Computed values

Task: estimate the DFT (r2SCAN) result for tetragonal Ti3Ru2Ga (P4/mmm, #123) (on the lattice of Ti3Fe2Ga).
Answer: frequency of the lowest Γ-point optical mode (negative values denote imaginary frequencies) 125.0 cm⁻¹

Task: estimate the DFT (r2SCAN) result for hexagonal NbNi2 (P6/mmm, #191) (on the lattice of MoNi2) (remark: doubtful).
Answer: frequency of the lowest Γ-point optical mode (negative values denote imaginary frequencies) -48.82 cm⁻¹

Task: estimate the DFT (r2SCAN) result for monoclinic ScInAl2N4 (C2/m, #12) (at 2 GPa).
Answer: frequency of the lowest Γ-point optical mode (negative values denote imaginary frequencies) 171.3 cm⁻¹, directionally averaged lattice thermal conductivity κ_L at 300 K 13.99 W/(m·K) and isotopically pure lattice thermal conductivity κ_pure at 300 K, averaged over x, y and z 14.00 W/(m·K)

Q: What does DFT (r2SCAN) give for trigonal Ga2Al2AsSb3 (P3m1, #156)?
A: The frequency of the lowest Γ-point optical mode (negative values denote imaginary frequencies) is 41.83 cm⁻¹ and the lattice contribution to the thermal conductivity normal to the c axis at 300 K is 24.09 W/(m·K).

Task: estimate the PET-OMAD-S (machine-learned potential) result for orthorhombic ZrTiC2 (Pmmn, #59).
Answer: frequency of the lowest Γ-point optical mode (negative values denote imaginary frequencies) 196.0 cm⁻¹

Q: What does DFT (PBEsol) give for orthorhombic tritin tetranitride (Sn3N4) (Pnma, #62) (on the lattice of Zr3N4)?
A: The frequency of the lowest Γ-point optical mode (negative values denote imaginary frequencies) is -70.50 cm⁻¹.

Task: estimate the PET-OMAD-S (machine-learned potential) result for stannite Cu2CdSiTe4 (+1.5% biaxial strain in the (001) plane, other dimensions held).
Answer: frequency of the lowest Γ-point optical mode (negative values denote imaginary frequencies) 43.91 cm⁻¹

Task: estimate the hybrid DFT (HSE06) result for Ru4Al3Ge (P4/mmm) (on the lattice of Fe4Al3Ge) (remark: doubtful: a control may not isolate what it is meant to, or may not be quite as described).
Answer: frequency of the lowest Γ-point optical mode (negative values denote imaginary frequencies) 115.9 cm⁻¹